Simulation summary

MACE-MPA-0 (machine-learned potential) predicts that In2Ga3P3Te2Se (Pmm2) has a volume of 27 Å3/atom. DFT-r2SCAN gives ZnZr₅Sb₃ (#193) a vibrational free energy at 50 K of 28 meV/atom, a vibrational free energy at 100 K of 25 meV/atom, a vibrational free energy at 200 K of 5 meV/atom, a vibrational free energy at 298 K of -25 meV/atom, a vibrational free energy at 600 K of -162 meV/atom and a vibrational free energy at 1000 K of -403 meV/atom. r2SCAN+rVV10 predicts that the TaZr₅Si₄(111) surface (#83) has a surface energy of 2.4 J m-2. DFT-r2SCAN gives byströmite (magnesium antimonate) a √⟨u²⟩ per Cartesian component for Mg at 0 K of 0.048 angstrom, a √⟨u²⟩ per Cartesian component for Sb at 0 K of 0.028 angstrom and a √⟨u²⟩ per Cartesian component for O at 0 K of 0.052 angstrom. PET-OMat-S (machine-learned potential) predicts that Ca4NiAu3 (Pmm2) has a formation energy per atom of -0.6 eV/atom. r2SCAN+rVV10 with HSE06 band edges gives Al₄C₃ (0001)/GaSe (0001) [P6₃/mmc] a hole barrier from the film into the substrate of 1.14 eV and an electron barrier from the substrate into the film of 1.49 eV. r2SCAN+U predicts that Zn2MnTaO6 (P1) has an average Bader charge of Zn of 1.36 e, an average Bader charge of Mn of 1.88 e, an average Bader charge of Ta of 3.02 e and an average Bader charge of O of -1.27 e. DFT-r2SCAN predicts that Ta8Nb (I4/mmm) has a position of the reflectivity dip of 560 nm and a reflectance at the dip of 36 %. r2SCAN+rVV10 gives PaPbLi₂Br₈ (#2) a volume of 32 Å3/atom. DFT (LDA) gives HgMgTe₂ (#31) a transverse elastic wave velocity in the polycrystal of 1.387 km/s and a θD from elastic constants of 144.9 K. DFT-r2SCAN predicts that AlGaCu₂O₄ (#164) (at a temperature of 300 K) has a 3rd-order/2nd-order force ratio in percent for thermal displacements with classical statistics of 16, a four-phonon percentage of the total scattering rate of heat-carrying phonons of 9 and a percentage of lattice thermal conductivity from wave-like tunnelling of 1. r2SCAN+rVV10 predicts that Sn₂Au₂O₃ (#6) has a formation energy per atom of -1.2 eV/atom. DFT-r2SCAN gives Mg2In3 (R-3m) (-4.5% biaxial strain in the (11-20) plane) a c-axis length of 34.06 angstrom, a ρ_calc of 5.659 g/cm^3, a mean NN distance of 2.938 angstrom, a min. In–1NN distance of 2.937 angstrom, a longest In–X distance (X = first-shell neighbor) of 3.616 angstrom and an out-of-plane strain ε⊥ for the (112̄0) orientation of 6.442 %. r2SCAN, from the Fermi surface predicts that Ho₂CsTe₃ (#187) has an average Drude plasma frequency of 2.31 eV. r2SCAN+rVV10 gives Bi₂HfCa (#166) an abs(CQ) for Hf of 531 MHz, a highest nuclear quadrupole resonance frequency of hafnium of 114 MHz, an EFG Vzz (Bi) of -6.99 ×10²¹ V/m², a η of the EFG at Bi of 0.00, an abs(CQ) for Bi of 71.3 MHz and a highest nuclear quadrupole resonance frequency of bismuth of 11.9 MHz. r2SCAN with HSE06 band edges predicts that a vanadium dopant on a Li site in Na₂LiN₃H₆ (#84) (in equilibrium with the host's decomposition products) (remark: further charges may be stable) has a formation energy at the VBM for charge state +4 of -2.90 eV, a formation energy at the VBM for charge state +3 of -3.58 eV, a formation energy at the VBM for charge state +2 of -2.82 eV, a formation energy at the VBM for charge state +1 of -0.16 eV and a formation energy at the VBM for charge state 0 of 3.63 eV. r2SCAN+rVV10 predicts that CaS (100) covered by Ta₂Ni (101) has a shortest distance across the interface of 2.43 angstrom and an interface dipole potential step ΔV of 2.06 eV. DFT-r2SCAN gives Nb₄O₃N (#221) a smallest principal plasma frequency ħω_p of 4.49 eV, a middle principal plasma frequency normalised by the highest of 1, a solar absorption efficiency of a flat surface of 18 %, a luminous transmittance in daylight (10 nm film) of 21 %, a −Re(ε)/Im(ε) at a wavelength of 633 nm of 1.41 and a reflectance R at λ = 633 nm of 81 %. SOGGA gives MgSrSb (#139) (at a pressure of 2 GPa) a lowest ω_opt(Γ) (< 0 if imaginary) of 67.55 cm⁻¹. DFT-HSE06 gives a pair made of a Zr dopant on a La site and a N dopant on an O site (Zr(La)–N(O)) in hexagonal lanthanum(III) oxide a net magnetic moment of the defect with charge +3 of 1 Bohr magnetons, a net magnetic moment of the defect with charge 0 of 0 Bohr magnetons and a net magnetic moment of the defect with charge -2 of 0 Bohr magnetons. DFT-PBEsol gives Zn₂RhSc₂La (#107) a density of states N(E) averaged over approximately EF ± 0.4 eV of 0.833 states/eV per atom and a maximum phonon frequency at Γ (simulation cell) of 242.3 cm⁻¹. DFT-HSE06 predicts that In₂TlCs₃Br₆ (#12) has a computed minimum vertical gap between the valence and conduction bands of 3.29 eV, a computed Eg^SOC of 3.20 eV and a computed min. direct gap (incl. SOC) of 3.21 eV. r2SCAN + SOC predicts that holes in TaO₅As (#85) has a maximum power factor divided by relaxation time at room temperature of 24 ×10¹⁰ W/(m K² s), a maximum power factor divided by relaxation time at 600 K of 37 ×10¹⁰ W/(m K² s) and a maximum power factor divided by relaxation time at 900 K of 43 ×10¹⁰ W/(m K² s). r2SCAN shifted to the HSE06 gap predicts that CoCuSiS₄ (#74) has a real part of the refractive index for E ∥ a at 589 nm of 4.20, a refractive index at 589 nm for light polarized along b of 4.21 and a RI at 589 nm (along c) of 3.97. DFT-r2SCAN predicts that Ni with Co in solid solution (600 K) has a ΔG_seg (bulk → GB) of -0.075 eV, a minimum segregation energy of -0.047 eV and a volume increase per atom of solute in solid solution of 0.171 Å^3. MVS predicts that Mg₄Na₂Cs₂Sb₃As (#107) has an average electron effective mass of 0.28 m_e. r2SCAN + SOC gives electrons in SnBS₃ (#14) a Seebeck coefficient α for a doping density of 1e+18/cm³ at 900 K of -675 μV/K, a Seebeck coefficient α for a doping density of 1e+19/cm³ at 900 K of -477 μV/K, a Seebeck coefficient α for a doping density of 1e+20/cm³ at 900 K of -283 μV/K and a Seebeck coefficient α for a doping density of 1e+21/cm³ at 900 K of -106 μV/K. DFT-r2SCAN gives NbHfCN (#123) a C13 of 133.1 GPa, a C33 of 561.4 GPa, a C44 of 152.8 GPa, a ν (Hill average) of 0.239, a speed of sound (longitudinal, polycrystalline) of 7.101 km/s and a transverse elastic wave velocity in the polycrystal of 4.159 km/s. DFT-r2SCAN gives Al₃FeHf (#62) a total magnetic moment per atom of 0.0 μB per atom. MS1 predicts that the (100) surface of LaFeCN (P4/nmm) (7.2 Å film) has a density of states N(E) averaged over approximately EF ± 0.2 eV of 0.462 states/eV per atom. MACE-MPA-0 (machine-learned potential) predicts that MoNaCsCl₆ (#149) ((0001) biaxial strain, ε = -1.2%) has a strain-induced change in total energy of 0.443 meV/atom and a mean in-plane normal stress in the tension-positive convention of -0.166 GPa. DFT-r2SCAN predicts that SnAuY (#186) has an Y 4d partial density of states at the Fermi level per eV per Y atom of 0.23, an Au 5d partial density of states at the Fermi level per eV per Au atom of 0.033, a Sn 5s partial density of states at the Fermi level per eV per Sn atom of 0.004 and a Sn 5p partial density of states at the Fermi level per eV per Sn atom of 0.065.